First-principles data

r²SCAN predicts that ScNb<sub>2</sub>O<sub>6</sub> [P2<sub>1</sub>/c] has a shortest Nb–O distance of 1.92 Å and a shortest Sc–O distance of 2.08 Å.
r²SCAN+rVV10 predicts that Ba(NH<sub>3</sub>)<sub>2</sub>(BH<sub>4</sub>)<sub>2</sub> [Pnc2] has a shortest N–H distance of 1.02 Å, a shortest B–H distance of 1.22 Å and a shortest Ba–H distance of 2.76 Å.
r²SCAN predicts that V<sub>4</sub>CuGaC<sub>2</sub> [P-6m2] has a shortest V–C distance of 1.99 Å, a shortest V–Cu distance of 2.64 Å and a shortest V–Ga distance of 2.69 Å.
r²SCAN gives Ca<sub>3</sub>Au<sub>4</sub>In<sub>2</sub> [C2/m] a shortest Au–In distance of 2.73 Å and a shortest Ca–Au distance of 3.06 Å.
r²SCAN+rVV10 predicts that Mg2CdSeS2 [Cmc21] has a shortest Mg–S distance of 2.44 Å, a shortest Cd–S distance of 2.55 Å and a shortest Mg–Se distance of 2.56 Å.
r²SCAN gives MoNi<sub>3</sub>Rh<sub>3</sub> [P6<sub>3</sub>/m] a d<sub>NN</sub>(Ni–Ni) of 2.51 Å, a shortest Ni–Rh distance of 2.53 Å and a shortest Mo–Rh distance of 2.63 Å.
r²SCAN predicts that FePt<sub>3</sub>Cu [C2/c] has a shortest Fe–Pt distance of 2.63 Å and a shortest Pt–Cu distance of 2.64 Å.
r²SCAN+rVV10 predicts that AgCl2F2 [P4/mbm] has a d<sub>NN</sub>(Cl–Cl) of 1.99 Å and a shortest Ag–F distance of 2.07 Å.
r²SCAN gives BaLa<sub>3</sub>(BO<sub>3</sub>)<sub>4</sub> [R32] a shortest B–O distance of 1.37 Å, a shortest La–O distance of 2.37 Å and a shortest Ba–O distance of 2.71 Å.
r²SCAN predicts that CuScZrS<sub>4</sub> [Imma] has a shortest Cu–S distance of 2.30 Å, a shortest Zr–S distance of 2.56 Å and a shortest Sc–S distance of 2.57 Å.
r²SCAN gives AgAuNb<sub>2</sub>S<sub>4</sub> [P-3m1] a shortest Au–S distance of 2.32 Å, a shortest Ag–S distance of 2.39 Å and a shortest Nb–S distance of 2.47 Å.
r²SCAN predicts that La<sub>8</sub>Co<sub>2</sub>Pt<sub>3</sub> [C2/m] has a shortest La–Co distance of 2.60 Å and a shortest La–Pt distance of 2.92 Å.
r²SCAN predicts that Ba<sub>2</sub>In<sub>2</sub>O<sub>5</sub> [Pmm2] has a shortest In–O distance of 2.03 Å and a shortest Ba–O distance of 2.64 Å.
r²SCAN predicts that Ca3N2 [R-3c] has a shortest Ca–N distance of 2.40 Å.
r²SCAN gives MgPd<sub>4</sub>Pt<sub>2</sub> [C2/m] a shortest Mg–Pd distance of 2.74 Å and a shortest Pd–Pt distance of 2.75 Å.
r²SCAN gives CaAu<sub>4</sub>In<sub>2</sub>Al [R-3m] a shortest Au–In distance of 2.71 Å, a shortest Au–Al distance of 2.74 Å and a shortest Ca–Au distance of 3.19 Å.
r²SCAN+rVV10 predicts that C<sub>8</sub>H<sub>14</sub>CuO<sub>12</sub> [P2<sub>1</sub>] has a shortest H–O distance of 0.97 Å, a shortest H–C distance of 1.09 Å, a shortest C–O distance of 1.22 Å and a shortest Cu–O distance of 1.91 Å.
r²SCAN gives La<sub>2</sub>FeNi<sub>3</sub>As<sub>4</sub> [P-4m2] a shortest Ni–As distance of 2.38 Å, a shortest Fe–As distance of 2.47 Å and a shortest La–As distance of 3.17 Å.
r²SCAN predicts that Zr<sub>6</sub>Au<sub>5</sub>In [Immm] has a shortest Zr–Au distance of 2.95 Å and a shortest Au–In distance of 3.04 Å.
r²SCAN predicts that Ca<sub>2</sub>Co<sub>2</sub>Ge<sub>2</sub>C [C2/m] has a shortest Co–C distance of 1.73 Å, a shortest Co–Ge distance of 2.36 Å and a shortest Ca–C distance of 2.64 Å.
r²SCAN predicts that NaCuF4 [Cmc21] has a shortest Cu–F distance of 1.84 Å and a shortest Na–F distance of 2.28 Å.
r²SCAN+U gives Ag<sub>5</sub>CuF<sub>8</sub> [I-4] a shortest Cu–F distance of 1.91 Å and a shortest Ag–F distance of 2.16 Å.
r²SCAN gives TlSb(SO<sub>4</sub>)<sub>2</sub> [P-3] a shortest S–O distance of 1.45 Å, a shortest Sb–O distance of 2.29 Å and a shortest Tl–O distance of 3.04 Å.
r²SCAN predicts that TbCoSi [P4/nmm] has a shortest Co–Si distance of 2.34 Å and a shortest Tb–Co distance of 2.87 Å.
r²SCAN+rVV10 gives NiPo<sub>2</sub> [P-3m1] a shortest Ni–Po distance of 2.66 Å.
r²SCAN+rVV10 gives La<sub>4</sub>AsP<sub>3</sub> [Cmmm] a shortest La–P distance of 3.02 Å and a shortest La–As distance of 3.06 Å.
r²SCAN gives TiPtAuZn [F-43m] a shortest Pt–Zn distance of 2.72 Å, a shortest Ti–Au distance of 2.72 Å and a shortest Ti–Pt distance of 2.72 Å.
r²SCAN gives SrAu<sub>3</sub> [Pnma] a d<sub>NN</sub>(Au–Au) of 2.74 Å and a shortest Sr–Au distance of 3.13 Å.
r²SCAN predicts that Na<sub>2</sub>CaV<sub>4</sub>O<sub>12</sub> [P4/nbm] has a shortest V–O distance of 1.65 Å, a shortest Na–O distance of 2.37 Å and a shortest Ca–O distance of 2.44 Å.
r²SCAN gives sulvanite Cu<sub>3</sub>VS<sub>4</sub> a shortest V–S distance of 2.20 Å and a shortest Cu–S distance of 2.29 Å.
r²SCAN predicts that YNiGa3Al [Cmcm] has a shortest Ni–Al distance of 2.30 Å, a shortest Ni–Ga distance of 2.39 Å, a shortest Ga–Al distance of 2.84 Å and a shortest Y–Al distance of 2.96 Å.
r²SCAN predicts that Gd2B5 [P21/c] has a d<sub>NN</sub>(B–B) of 1.65 Å and a shortest Gd–B distance of 2.63 Å.